First-principles data

Crystal  Space group  Functional  Result
TiReS4  P-6m2, hexagonal  DFT-LDA  unit cell volume 102.8 Å³; number of atoms in the cell 6
HfTaNbC3  P3m1, trigonal  r2SCAN meta-GGA  cell volume 69.47 Å³; number of formula units Z 1
K2YCuI6  Fm-3m, cubic  GGA-PBEsol  conventional cell volume (Z = 4) 1535 Å³
MoRuZn  I4mm, tetragonal  r2SCAN meta-GGA  volume of the conventional unit cell 85.50 Å³; number of formula units Z 2
NbInSn  Ama2  r2SCAN meta-GGA  cell volume V (Z = 8) 554.2 Å³; volume per atom 23.09 Å³
Ta2GaC MAX phase  P63/mmc, hexagonal  AM05  volume of the unit cell (Z = 2) 111.5 Å³
Sc5Ag4Tl  P4/mmm  vdW-DF2  unit-cell volume (10 atoms) 222.5 Å³
Ca3Pb4Hg3S10  Pm, monoclinic  r2SCAN meta-GGA  volume of the unit cell (Z = 1) 498.0 Å³